First-principles data

HSE06 gives Na₃Ag₂IrO₆ (space group C2/m) a calculated minimum direct energy gap of 0.17 eV.
r2SCAN+rVV10 gives CsSbCl₆ (cesium hexachloroantimonate) (space group C2/c) a shortest Sb–Cl distance of 2.39 Å and a shortest Cs–Cl distance of 3.58 Å.
HSE06 + spin-orbit coupling gives In0.5Al0.0625Ga0.4375P/Al0.8125Ga0.1875P0.75Sb0.25 on GaAs(001) a barrier height for electrons going from In₀.₅Al₀.₀₆₂₅Ga₀.₄₃₇₅P to Al₀.₈₁₂₅Ga₀.₁₈₇₅P₀.₇₅Sb₀.₂₅ of -0.221 eV, a barrier height for holes going from In₀.₅Al₀.₀₆₂₅Ga₀.₄₃₇₅P to Al₀.₈₁₂₅Ga₀.₁₈₇₅P₀.₇₅Sb₀.₂₅ of -0.266 eV, a calculated band gap of In₀.₅Al₀.₀₆₂₅Ga₀.₄₃₇₅P of 2.01 eV and a calculated band gap of Al₀.₈₁₂₅Ga₀.₁₈₇₅P₀.₇₅Sb₀.₂₅ of 1.53 eV.
r2SCAN predicts that AgPdS₄ (space group P2/c) has a calculated band gap E_g of 0.00 eV.
r2SCAN gives BaUTiO6 (space group P21/c) an E_hull of 0.0 meV/atom, a cohesive energy (E_coh) of 6.66 eV atom⁻¹, a density ρ of 6.19 g/cc and a formation energy with SOC of -3.430 eV atom⁻¹.
r2SCAN gives Ti2MoCo6Ni3 (space group R3m) a net magnetic moment μ of 0.33 μB per atom.
r2SCAN predicts that La₂Pt₃Si₅ (space group Ibam) has a mean Bader charge on lanthanum atoms of 1.57 e, a mean Bader charge on platinum atoms of -1.62 e and a mean Bader charge on silicon atoms of 0.34 e.
r2SCAN+rVV10 with HSE06 band edges gives a missing Ac atom in Cs₂Ac₂ZrSe₆ (space group C2/m) (remark: further charges may be stable) an E_ZPL (hole capture, initial charge 0) of 1.36 eV and a lattice reorganization energy λ (h⁺ capture, initial q = 0) of 1.25 eV.
r2SCAN+rVV10 predicts that Au₂TiTe₃ (1 0 0) (space group C2/m) (top layer Au, then Te) has a direction-averaged surface stress (tensile positive) of -0.1 N/m.
r2SCAN+U gives CeCr(BO₃)₂ (space group R-3) an ω_max of 1357 1/cm, a maximum ω_LO(Γ) of 1357 1/cm, a DOS-weighted average phonon frequency ω_av of 524 1/cm, a Debye characteristic temperature from the first moment of the phonon spectrum of 1004 K, a width of the widest forbidden frequency range between phonon bands of 263 1/cm and a zero-point energy of 97.4 meV/atom.
r2SCAN predicts that Tl₂CaGeS₄ (space group I-42m) has a density ρ of 5.227 g/cc, a mean distance to the closest neighbouring atom of 2.542 Å, a length of lattice vector a of 7.753 Å, a cell parameter along the c axis of 6.868 Å and an average nearest-neighbor distance at the 4-coordinate Ca site of 2.754 Å.
r2SCAN with HSE06 band edges predicts that an Al atom occupying a Mg lattice site in MgSnN₂ (magnesium tin nitride) (space group I-42d) (host decomposition products as atomic reservoirs) has a defect formation energy ΔH_D,q (q = +1, E_F = E_V) of -1.35 eV and a defect formation energy ΔH_D,q (q = 0, E_F = E_V) of 0.80 eV.